DFT results

r2SCAN+U gives bismuth vanadium tungsten oxide (BiVWO$_{6}$) in No. 33 (temperature: 300) (remark: without scattering by spins) a largest eigenvalue of κ$_{lat}$ (r2SCAN+U, phonon BTE, T = 300 K) of 2.53 W/(m K), an average lattice thermal conductivity of the isotopically pure crystal at 300 K (BTE, r2SCAN+U) of 2.03 W/(m K), a κ$_{ph}$,a (300 K, r2SCAN+U BTE) of 1.47 W/(m K), a lattice contribution to the thermal conductivity along b at 300 K (Peierls–Boltzmann equation, r2SCAN with a Hubbard U correction) of 2.04 W/(m K) and a r²SCAN+U Boltzmann transport lattice thermal conductivity κ$_{lat}$ along [001] at 300 K of 2.53 W/(m K).

r2SCAN+U gives calcium vanadium oxide (CaV$_{2}$O$_{5}$) in No. 59 (temperature: 300) (remark: without scattering by spins) a largest eigenvalue of κ$_{lat}$ (r2SCAN+U, phonon BTE, T = 300 K) of 8.22 W/(m K), an average lattice thermal conductivity of the isotopically pure crystal at 300 K (BTE, r2SCAN+U) of 6.38 W/(m K), a κ$_{ph}$,a (300 K, r2SCAN+U BTE) of 6.55 W/(m K), a lattice contribution to the thermal conductivity along b at 300 K (Peierls–Boltzmann equation, r2SCAN with a Hubbard U correction) of 8.22 W/(m K) and a r²SCAN+U Boltzmann transport lattice thermal conductivity κ$_{lat}$ along [001] at 300 K of 4.26 W/(m K).